DFT results

Hf$_{3}$GeN$_{2}$ (P6$_{3}$/mmc, no. 194) by r²SCAN+rVV10 => magnetic moment 0.00 μB per formula unit
RaLaNiRuO$_{6}$ (I-4, no. 82) by r²SCAN+U => net moment per formula unit 0.00 μB
Zn$_{2}$NI (Pnma, no. 62) by r²SCAN => total magnetic moment 0.00 μB per formula unit
Na$_{2}$CuSbS$_{4}$ (Pmm2, no. 25) by BEEF-vdW (remark: another spin order may be lower) => M$_{tot}$ per f.u. 0.93 Bohr magnetons
LaEr$_{2}$In$_{3}$ (P4/mmm, no. 123) by GGA-PBEsol (remark: another spin order may be lower) => magnetic moment per formula unit 4.99 μB
VH$_{4}$O$_{2}$Br$_{2}$ (C2/m, no. 12) by RS-DDH (remark: not the ground state) => magnetic moment 3.00 μB/formula unit
Ca$_{2}$PtCuAs$_{2}$ (P-6m2, no. 187) by HSE => magnetic moment 0.00 μB per formula unit
Er$_{3}$GaS$_{6}$ (Cmc2$_{1}$, no. 36) by HSE (remark: 4f moments left out) => total magnetic moment 0.00 μB per formula unit
BaCaH4 (Pnma) by r²SCAN => total magnetic moment 0.00 μB per formula unit
Cu$_{2}$MnVS$_{4}$ (P-42m, no. 111) by r²SCAN => net magnetic moment 0.00 μB per formula unit
ScCoC (P4$_{2}$/mmc, no. 131) by r²SCAN => net moment 0.00 μB/formula unit
GdV$_{6}$Ge$_{4}$Si$_{2}$ (P6/mmm, no. 191) by PBE+U (remark: another spin order may be lower) => magnetic moment per formula unit 6.98 μB
TiHCl (R-3m, no. 166) by r²SCAN+rVV10 (remark: the magnetic order is undecided) => total spin moment per formula unit 0.1 μB
Mn2NiAuPb2 (R3m) by GGA-PBE (remark: another spin order may be lower) => magnetic moment 7.95 μB/formula unit
Li2IrTeSe5 (P212121) by r²SCAN => total spin moment 0.00 μB/formula unit
HoMgSn (I4/mmm, no. 139) by r²SCAN (remark: 4f moments left out) => total magnetic moment 0.00 μB/formula unit
GaTeI (Pnnm, no. 58) by r²SCAN => M$_{tot}$ per f.u. 0.00 Bohr magnetons
EuRh$_{4}$BH$_{2}$ (Cmmm, no. 65) by r²SCAN => magnetic moment 5.29 μB/formula unit
MgZr$_{2}$Te$_{3}$ (R3m, no. 160) by r²SCAN => total spin moment per formula unit 0.00 μB
KZr$_{3}$AsS$_{4}$ (Pmma, no. 51) by r²SCAN+rVV10 => net moment 0.00 μB/formula unit
double perovskite Ba$_{2}$ZnMoO$_{6}$ by r²SCAN => total magnetic moment per formula unit 0.00 μB
CaIr$_{2}$As$_{2}$ (P4/nmm, no. 129) by r²SCAN+rVV10 => total spin moment 0.00 μB per formula unit
cubic BaSnO$_{3}$ by r²SCAN+rVV10 => net moment per formula unit 0.00 μB
KAlSn5 (P3121) by r²SCAN+rVV10 => net magnetic moment 0.00 μB per formula unit
Ba2AgBSe4 (Fddd) by r²SCAN+rVV10 => total magnetic moment 0.00 μB per formula unit
Cs$_{2}$PtTe (P-3m1, no. 164) by r²SCAN+rVV10 => total spin moment 0.00 μB per formula unit
ZnWN$_{2}$ (P6$_{3}$mc, no. 186) by r²SCANh => total spin moment 0.00 μB per formula unit
BaEu$_{4}$Cd (P4/mmm, no. 123) by HISS (remark: doubtful: it relaxed to a cell whose proportions differ from the given one's by over 8%; another spin order may be lower) => total magnetic moment 30.58 μB per formula unit
VFeCoAg (Pmmm) by r²SCAN (remark: doubtful: it relaxed to a cell whose proportions differ from the given one's by over 8%; another spin order may be lower) => magnetic moment 1.51 μB/formula unit
Zr$_{2}$TaN$_{3}$ (I4/mmm, no. 139) by r²SCAN => net moment 0.00 μB/formula unit
Fe$_{2}$CoRu$_{5}$Ga$_{8}$ (I4/mmm, no. 139) by BEEF-vdW (remark: another spin order may be lower) => net moment per formula unit 4.10 μB
Ge$_{5}$O(AsO$_{4}$)$_{6}$ (R-3, no. 148) by r²SCAN => net magnetic moment 0.00 μB/formula unit